We ran r²SCAN on CuTi$_{2}$O$_{5}$ (copper titanium oxide) (C2/c) and found that its volume is 10.5 Å^3/atom.
When Ca$_{5}$Ta$_{4}$O$_{15}$ (calcium tantalum oxide) (P$\bar{3}$c1) is calculated with r2SCAN + spin-orbit coupling, the valence-band spin-splitting energy is 0.00 meV, the valence-band spin-splitting constant is 0.00 eV Å, the spin splitting Δ$_{CB}$ is 0.00 meV and the spin-splitting parameter α of the conduction band is 0.00 eV Å.
We ran r²SCAN on SrFeCoSi2 (I-4m2) (+2.25% biaxial strain in the (001) plane, other dimensions held) and found that its lowest ω$_{opt}$(Γ) (< 0 if imaginary) is 138.3 1/cm.
When MgZn$_{3}$Se$_{4}$ (magnesium zinc selenide) (P$\bar{4}$3m) is calculated with HISS+SOC, the lowest ω$_{opt}$(Γ) (< 0 if imaginary) is 75.90 1/cm.